DFT-r2SCAN predicts that TiCuS$_2$ in R3m has an interband contribution to ε$_2$ at 0.5 eV of 0.00, an interband contribution to ε$_2$ at 0.75 eV of 0.38, an interband contribution to ε$_2$ at 1 eV of 4.3, an interband contribution to ε$_2$ at 1.25 eV of 7.3, an interband contribution to ε$_2$ at 1.5 eV of 15 and an interband contribution to ε$_2$ at 2 eV of 12.

DFT-PBEsol gives CdPb$_6$S$_7$ in I4/mmm (+1% (001) biaxial strain) a calculated E$_g$^dir of 0.500 eV.

rVV10 predicts that InSbSe$_4$ in P$\bar{1}$ (remark: doubtful: the cells may differ in a second way, such as a distortion that only some of them made, so their differences needn't come from the stated change) has a ΔE vs. P2/m order of -17.49 meV per atom.

HSEsol gives ZnMgO$_2$ in P$\bar{4}$m2 a net magnetic moment μ of 0.00 μB/atom.

DFT-r2SCAN predicts that CrKSe$_2$ in R$\bar{3}$m (absolute temperature 600 K) has a lattice thermal conductivity (κ$_l$) along [100] of 3.6 W m-1 K-1, a κ$_{lat}$ (b axis) of 3.6 W m-1 K-1 and a lattice thermal conductivity along the c axis of 1.9 W m-1 K-1.

DFT (LDA) gives the (110) Mo$_4$Ta$_5$ surface in I4/mmm (6.8-Å-thick slab) a work function Φ of 4.54 eV.

r2SCAN+rVV10 gives K2PbI2F2 in I4/mmm an energy above hull (E$_{hull}$) of 99 meV per atom, an atomization energy per atom of 3.38 eV/atom, a ρ$_{calc}$ of 4.57 g/cm3 and a ΔE$_f$ with SOC of -1.954 eV/atom.

r2SCAN with spin–orbit coupling gives Ca2MnTiO6 in I4/m a magnetocrystalline anisotropy constant of -0.025 MJ/m³ and a MCA energy of -0.017 meV per magnetic atom.

r2SCAN with HSE06 band edges predicts that Sr on In's site in ZnInGaO4 in R3m (in the growth that favours it most) (remark: further charges may be stable) has an energy of defect formation with the Fermi level at the gap centre of 1.92 eV.

r2SCAN+rVV10 gives I41/amd ZrSiO4(110) on I4/mmm Ca4As2O(001) a work of interfacial separation of 0.61 J m⁻², a minimum interfacial distance of 2.29 Å and an interface dipole potential of 0.49 eV.

r2SCAN+rVV10 predicts that a film of hexagonal InN (10$\bar{1}$0) on rock-salt KH (100), coincidence cell 2 has a work of interfacial separation of 1.08 J m⁻², a minimum interfacial distance of 1.84 Å and an interface dipole potential of 3.37 eV.

DFT-r2SCAN gives InGa4Al in C2/m a shortest Ga–Al distance of 2.60 Å, a nearest-neighbour Ga–Ga distance of 2.62 Å and a shortest In–Ga distance of 2.73 Å.